crystal & symmetry & system & theory & remark & result \\
\hline
monoclinic Sr$_4$AlNbO$_8$ & P2$_1$/c, monoclinic & N atom occupying an O lattice site (NO), Wyckoff position 4e at (0.05, 0.71, 0.87) & r2SCAN with HSE06 band edges & - & transition level above valence band (0/-1) 1.78 eV; transition level below conduction band (0/-1) 2.82 eV \\
wurtzite BeO & P6$_3$mc, hexagonal & Cu atom occupying a Be lattice site (CuBe) & r2SCAN with HSE06 band edges & - & transition level above valence band (-1/-3) 9.34 eV; transition level below conduction band (-1/-3) 0.23 eV \\
orthorhombic Sr$_3$AlAs$_3$ & Cmce, orthorhombic & As-on-Al antisite (AsAl) & r2SCAN+rVV10 with HSE06 band edges & - & transition level above valence band (+2/+1) 0.33 eV; transition level below conduction band (+2/+1) 1.25 eV; transition level above valence band (+1/0) 0.61 eV; transition level below conduction band (+1/0) 0.97 eV; transition level above valence band (0/-1) 1.22 eV; transition level below conduction band (0/-1) 0.36 eV \\
monoclinic Rb$_2$Hg$_2$SnTe$_4$ & C2/m, monoclinic & Ba atom occupying a Rb lattice site (BaRb) & r2SCAN+rVV10 with HSE06 band edges & - & transition level above valence band (+1/0) 0.74 eV; transition level below conduction band (+1/0) 0.00 eV \\
melt-quenched amorphous Si$_{40}$N$_{40}$O$_{20}$ & - & Ga atom occupying a Si site (GaSi), average over sites & HSE06 & this method failed its lab check in oxides; a learned potential made the glass; the carrier often lies away from the defect & transition level above valence band (0/-1) 0.87 eV; transition level below conduction band (0/-1) 3.81 eV; transition level above valence band (-1/-2) 4.39 eV; transition level below conduction band (-1/-2) 0.29 eV \\
rhombohedral ScInSe$_2$ & R3m, rhombohedral & Se interstitial (Se$_{\mathrm{i}}$) & r2SCAN+rVV10 with HSE06 band edges & further charges may be stable & transition level above valence band (0/-1) 0.00 eV; transition level below conduction band (0/-1) 0.39 eV; transition level above valence band (-1/-2) 0.01 eV; transition level below conduction band (-1/-2) 0.39 eV \\
tetragonal YAgTe$_2$ & P$\bar{4}$2$_1$m, tetragonal & N atom occupying a Te lattice site (NTe) & HSE06 & - & transition level above valence band (0/-1) 0.02 eV; transition level below conduction band (0/-1) 1.43 eV \\
monoclinic LaBi$_3$Se$_6$ & P2$_1$/m, monoclinic & Fe atom occupying a La lattice site (FeLa) & r2SCAN+rVV10 with HSE06 band edges & - & transition level above valence band (0/-1) 0.41 eV; transition level below conduction band (0/-1) 1.16 eV; transition level above valence band (-1/-2) 1.46 eV; transition level below conduction band (-1/-2) 0.11 eV \\
monoclinic Ti$_2$Rh$_2$SbAs & Pm, monoclinic & Te atom occupying an As lattice site (TeAs), Wyckoff 1b, (x, y, z) = (0.62, 0.5, 0.37) & HSE06 & - & transition level above valence band (+1/0) 1.21 eV; transition level below conduction band (+1/0) 0.29 eV \\
perovskite YGaO$_3$ & - & N atom occupying an O lattice site (NO), 8d site (0.2, 0.55, 0.7) & HSE06 & further charges may be stable & transition level above valence band (+3/+1) 1.62 eV; transition level below conduction band (+3/+1) 4.20 eV; transition level above valence band (+1/0) 1.68 eV; transition level below conduction band (+1/0) 4.13 eV; transition level above valence band (0/-1) 2.28 eV; transition level below conduction band (0/-1) 3.54 eV \\
cubic CdZn$_3$Se$_4$ & P$\bar{4}$3m, cubic & Zn vacancy (VZn) & r2SCAN with HSE06 band edges & - & transition level above valence band (-1/-2) 0.94 eV; transition level below conduction band (-1/-2) 1.15 eV \\
monoclinic AgZnGaS$_3$ & Cm, monoclinic & F atom occupying a S lattice site (FS), 2a position with (x, y, z) = (0.5, 0, 0.7) & HSE06 & - & transition level above valence band (+1/-1) 1.70 eV; transition level below conduction band (+1/-1) 0.23 eV \\
spinel Sn3N4 & Fd-3m & interstitial Sn & HSE06 & further charges may be stable & transition level above valence band (+4/+3) 1.52 eV; transition level below conduction band (+4/+3) 0.12 eV; transition level above valence band (+3/+2) 1.57 eV; transition level below conduction band (+3/+2) 0.07 eV; transition level above valence band (+2/+1) 1.60 eV; transition level below conduction band (+2/+1) 0.03 eV \\
tetragonal Ta$_9$VO$_{25}$ & I$\bar{4}$, tetragonal & O vacancy (Vac$_{\mathrm{O}}$), at (x, y, z) = (0.18, 0.78, 0.01), Wyckoff 8g & HSE06 & further charges may be stable & transition level above valence band (+2/+1) 3.04 eV; transition level below conduction band (+2/+1) 1.01 eV \\
monoclinic LuNbO$_4$ & P2/c, monoclinic & Ti atom occupying a Nb lattice site (TiNb) & HSE06 & - & transition level above valence band (+1/-1) 1.07 eV; transition level below conduction band (+1/-1) 3.90 eV \\
monoclinic CaAcAgTe$_3$ & P2$_1$/m, monoclinic & Zr atom occupying an Ac lattice site (ZrAc) & r2SCAN+rVV10 with HSE06 band edges & - & transition level above valence band (+1/0) 1.08 eV; transition level below conduction band (+1/0) 0.39 eV \\
monoclinic HfO2 & P21/c & S on O's site next to interstitial Li & HSE06 & S_O–Li_i(+7) may not be converged; S_O–Li_i(+5) may not be converged; the host may rearrange around S_O–Li_i(+7); a level of S_O–Li_i may be missing & transition level above valence band (+7/+5) 0.68 eV; transition level below conduction band (+7/+5) 5.00 eV \\
melt-quenched amorphous Zr$_{33.33}$O$_{66.67}$ & - & B interstitial defect (B$_{\mathrm{i}}$), average over sites & HSE06 & this method failed its lab check; a learned potential made the glass; the carrier often lies away from the defect & transition level above valence band (+3/+2) 4.22 eV; transition level below conduction band (+3/+2) 0.99 eV; transition level above valence band (+2/+1) 4.21 eV; transition level below conduction band (+2/+1) 1.00 eV \\
hexagonal RbZnBe$_3$F$_9$ & P$\bar{6}$c2, hexagonal & Zn interstitial (Zn$_{\mathrm{i}}$) & r2SCAN with HSE06 band edges & further charges may be stable & transition level above valence band (+2/0) 4.79 eV; transition level below conduction band (+2/0) 4.01 eV \\
CsNa8B21O36 & I-4 & Mg on Na's site, site 8g at 0.1 0.39 0.95 & r2SCAN with HSE06 band edges & further charges may be stable & transition level above valence band (+1/0) 5.08 eV; transition level below conduction band (+1/0) 1.47 eV \\
Ca3SeS2 & P-3m1 & F on Se's site & DD-RSH-CAM & - & transition level above valence band (+1/0) 3.79 eV; transition level below conduction band (+1/0) 0.05 eV \\
Cu2HgSiTe3S & Cm & P on Si's site & HSE06 & - & transition level above valence band (+1/0) 0.78 eV; transition level below conduction band (+1/0) 0.01 eV \\
monoclinic InGa$_3$O$_6$ & Cm, monoclinic & N atom occupying an O lattice site (NO), 2a position with (x, y, z) = (0.31, 0, 0.41) & r2SCAN with HSE06 band edges & The perfect crystal gains by a distortion that a defect or a carrier set off in another calculation, so it is probably unstable at 0 K, and these numbers are for the undistorted form & transition level above valence band (0/-1) 1.20 eV; transition level below conduction band (0/-1) 2.15 eV \\
tetragonal AgCuAl$_2$S$_4$ & I$\bar{4}$2m, tetragonal & F atom occupying a S lattice site (FS) & r2SCAN with HSE06 band edges & - & transition level above valence band (+1/-1) 1.49 eV; transition level below conduction band (+1/-1) 1.09 eV \\
monoclinic Ag$_2$CdSnSe$_3$S & Cm, monoclinic & F atom occupying a Se lattice site (FSe), Wyckoff 4b, (x, y, z) = (0.12, 0.24, 0.74) & r2SCAN+rVV10 with HSE06 band edges & further charges may be stable & transition level above valence band (+1/-1) 0.76 eV; transition level below conduction band (+1/-1) 0.06 eV \\
tetragonal YPO$_4$ & - & Y interstitial (Y$_{\mathrm{i}}$) & HSE06 & - & transition level above valence band (+3/+1) 4.06 eV; transition level below conduction band (+3/+1) 3.76 eV; transition level above valence band (+1/-1) 5.33 eV; transition level below conduction band (+1/-1) 2.50 eV; transition level above valence band (-1/-3) 6.38 eV \\
monoclinic Ta$_2$PdS$_6$ & C2/m, monoclinic & Ta vacancy (VTa) & r2SCAN+rVV10 with HSE06 band edges & - & transition level above valence band (+1/0) 0.12 eV; transition level below conduction band (+1/0) 0.18 eV; transition level above valence band (0/-1) 0.14 eV; transition level below conduction band (0/-1) 0.16 eV \\
zircon-type YAsO$_4$ & I4$_1$/amd, tetragonal & Cl atom occupying an O lattice site (ClO) & r2SCAN with HSE06 band edges & further charges may be stable & transition level above valence band (+1/-1) 3.58 eV; transition level below conduction band (+1/-1) 2.53 eV \\
triclinic Ga$_{27}$As$_{26}$N & P1, triclinic & Mg atom occupying a Ga lattice site (MgGa), 1a position with (x, y, z) = (0.7, 0.38, 0.38) & r2SCAN with HSE06 band edges & - & transition level above valence band (0/-1) 0.02 eV; transition level below conduction band (0/-1) 1.04 eV \\
orthorhombic BaY$_2$O$_4$ & Pnma, orthorhombic & H interstitial defect (H$_{\mathrm{i}}$) & HSE06 & - & transition level above valence band (+1/-1) 3.77 eV; transition level below conduction band (+1/-1) 1.08 eV \\
ZB InP & - & defect pair of a Si atom occupying an In lattice site and an In vacancy (SiIn–VIn) & HSE06 & Si_In–v_In(+1) can rearrange into a lower defect; the host may rearrange around Si_In–v_In(+1); Si_In–v_In can rearrange into a lower defect & transition level above valence band (+1/0) 0.16 eV; transition level below conduction band (+1/0) 1.19 eV \\
Li2CN2 & I4/mmm & interstitial Cu & HSE06 & - & transition level above valence band (+1/0) 2.81 eV; transition level below conduction band (+1/0) 2.08 eV; transition level above valence band (0/-1) 3.62 eV; transition level below conduction band (0/-1) 1.27 eV \\